Formula; Space group; System; Functional; Remark; Result; lab value
monoclinic NaCrP2Se6; C2; -; r2SCAN+rVV10; -; "energy above hull (E_hull) 0.0 meV/atom; atomisation energy per atom 3.37 eV per atom; ρ_calc 4.24 g/cm3"; -
monoclinic Zn3Mo2O9 (001)/rhombohedral RbTbSe2 (10-14) heterointerface; -; -; r2SCAN+rVV10 with HSE06 band edges; 4f levels left out; "ΔEv (Zn3Mo2O9 relative to RbTbSe2) -2.40 eV; ΔEc (Zn3Mo2O9 relative to RbTbSe2) -0.54 eV"; -
monoclinic Zn3Mo2O9; P2_1/m; holes; HSE06 + spin-orbit coupling; -; "S (600 K, doping 1e+18 cm⁻³) 696 uV/K; S (600 K, doping 1e+19 cm⁻³) 498 uV/K; S (600 K, doping 1e+20 cm⁻³) 301 uV/K; S (600 K, doping 1e+21 cm⁻³) 113 uV/K"; -
trigonal Hf2Pt2S3Se5; P3m1; neutral O interstitial, periodic cell with 48 atoms; r2SCAN; -; "computed largest spacing between adjacent energy levels near the Fermi level 0.591 eV; computed E_LUMO − E_HOMO 0.591 eV"; -
monoclinic Cs2TiI4F2; C2/m; -; r2SCAN+rVV10; -; "DOS effective mass md* of the conduction band 5.9 m₀; conduction band effective density of states Nc at 300 K 3.6e+20 per cm³; gap to the next-higher conduction band 0.72 eV; hole effective mass mh* 1.7 m₀; hole density-of-states effective mass 1.8 m₀; NV (300 K) 6.2e+19 per cm³"; -
Zr3N; P6322; -; r2SCAN; -; "ρ_calc 6.52 g/cm3; energy above the convex hull of competing phases -3 meV/atom; atomisation energy per atom 6.50 eV per atom; total density of states (TDOS) at EF 0.39 per eV per atom"; -
Tl3Y2PuSe6; C2/m; -; r2SCAN+rVV10; -; electron effective mass 12.00 m₀; -
triclinic Ge3AsO4F3; P1; -; HSEsol; -; computed smallest direct gap 4.863 eV; -
inverse spinel magnesium ferrite; Imma; -; r2SCAN+U shifted to the HSE06 gap; -; "static index of refraction (electronic only) 2.11; high-frequency dielectric constant 4.44; refractive index at 589 nm 2.20; birefringence Δn at long wavelengths 0.048; optical birefringence at 589 nm 0.056; Abbe number 15"; MgFe2O4 (spinel, Fd-3m): refractive index 2.34 (at 589 nm)
monoclinic tetracyanoethylene (C6N4); P2_1/c; -; GLLB-SC; -; computed bandgap 3.28 eV; -
Ge2SeS; Pmc21; -; r2SCAN and r2SCAN+rVV10; -; "maximum Pockels coefficient r_max 7.62 pm/V; max. electro-optic FOM (n³r) 305 pm/V; max. EO figure of merit n³r/εr (εr parallel to the field) 16.0 pm/V"; -
SrCuIrO5; C2/c; -; r2SCAN; -; ΔHf -1.38 eV per atom; -
tetragonal LaScMo10; I4/mmm; -; r2SCAN; -; ΔHf 0.19 eV per atom; -
Sr3Zn2Sc2As2O5; I4/mmm; (001) surface; r2SCAN; may be polar; surface energy σ 1.05 J m⁻²; -
orthorhombic Zn3CrN4; Pmn2_1; T = 300 K; r2SCAN; -; "phonon frequency at which cumulative κ_lat reaches 50% of the total 59 cm⁻¹; phonon frequency at which cumulative κ_lat reaches 90% of the total 105 cm⁻¹"; -
rhombohedral YNi2CuGa4 (10-10); R-3m; 4.7 Å slab; HSE06; -; computed bandgap 0.00 eV; -
SrB2S4; P21/c; interstitial Sr; r2SCAN with HSE06 band edges; further charges may be stable; "E(2+/+) - E_VBM 2.47 eV; E_CBM - E(2+/+) 1.36 eV; E(+/0) - E_VBM 3.21 eV; E_CBM - E(+/0) 0.61 eV"; -
tetragonal Ti2MnIr2CuGa2; P-4m2; -; r2SCAN; -; ΔHf -0.62 eV per atom; -
triclinic HfZrO4 (001) [baddeleyite (001)]/cubic MgTe2 (100) interface; -; -; r2SCAN+rVV10; -; "interface separation energy 0.82 J m⁻²; minimum atom–atom distance between film and substrate 2.02 Å; interfacial dipole -0.57 eV"; -
tetragonal NiScON (110); P4/mmm; NiScON termination above NiScON; r2SCAN; -; isotropic part of the surface stress tensor (positive for tension) 2.8 N/m; -
β-silicon carbide; -; -; r2SCAN; -; "maximum Pockels coefficient r_max 0.55 pm/V; max. electro-optic FOM (n³r) 9.23 pm/V; max. EO figure of merit n³r/εr (εr parallel to the field) 0.94 pm/V; refractive index n 2.554"; refractive index 2.65 (cubic, at 589 nm)
tetragonal Mg2ZrAu3; P4/mmm; -; r2SCAN; -; "abs(CQ) for Zr 5.34 MHz; highest ν_NQR(Zr) 1.60 MHz"; -
rhombohedral bismuth scandate (BiScO3); R3c; Sn at the Bi position; r2SCAN with HSE06 band edges; -; "E(+/−) - E_VBM 2.49 eV; E_CBM - E(+/−) 1.80 eV"; -
monoclinic BaAgScSe3; P2_1/m; K at the Ba position, optimal growth conditions for forming the defect; r2SCAN+rVV10 with HSE06 band edges; -; "E_f(q = 0, EF = E_VBM) 0.43 eV; E_f(q = -1, EF = E_VBM) 0.46 eV"; -
tetragonal ScZr2As2; P4/mbm; -; r2SCAN; -; interband ε2 averaged over 800–2500 nm 31; -
rhombohedral Sc3N; R-3c; -1% equibiaxial strain in (10-10); PBEsol; -; volume per atom 17.3 Å³ per atom; -
Ca2Ag7AuP4; Pm; +1.2% biaxial strain in the (001) plane; PBEsol; -; "mean density of states in a window of roughly ±0.4 eV centred on EF 0.175 states/eV per atom; E(ε) − E(0) 2.215 meV/atom; half-trace of the in-plane stress tensor (compression negative) 1.700 GPa"; -
triclinic C14H10O2; P-1; -; r2SCAN; -; r2SCAN gap without SOC 2.65 eV; -
orthorhombic LiEuPSe4; Ama2; -; r2SCAN+rVV10; -; "rigidity modulus 17.0 GPa; Young's modulus 42.8 GPa; Poisson ratio 0.26; ρ_calc 4.77 g/cm3; bulk modulus B 29.0 GPa; universal elastic anisotropy index 0.30"; -
tetragonal cesium hexafluoroosmate(IV) (Cs2OsF6); I4/mmm; 189Os Mössbauer spectrum; r2SCAN; -; Os isomer shift relative to a ¹⁸⁹Ir source 1.44 mm/s; -
orthorhombic niobium dioxide chloride (NbO2Cl); Pnma; -; r2SCAN+rVV10 shifted to the HSE06 gap; -; "static index of refraction (electronic only) 2.22; high-frequency dielectric constant 4.95; refractive index at 589 nm 2.31; birefringence Δn at long wavelengths 0.172; optical birefringence at 589 nm 0.203; Abbe number 18"; -
xenotime yttrium phosphate; -; N at the O position; r2SCAN with HSE06 band edges; -; "number of unpaired electrons per defect of charge +1 2; number of unpaired electrons per defect of charge 0 1; number of unpaired electrons per defect of charge -1 0.00"; -